Crystal & Symmetry & Functional & Result \\
\hline
SrYAuSi₃ & Fmmm, orthorhombic & DFT (r2SCAN) & absorption cross section per unit volume of a small sphere in water from 400 to 700 nm 13 μm²/μm³; absorption cross section per unit volume of a small sphere in water from 700 to 1350 nm 6.0 μm²/μm³ \\
ScSn & Cmcm, orthorhombic & DFT (r2SCAN) & bulk modulus B0 76 GPa \\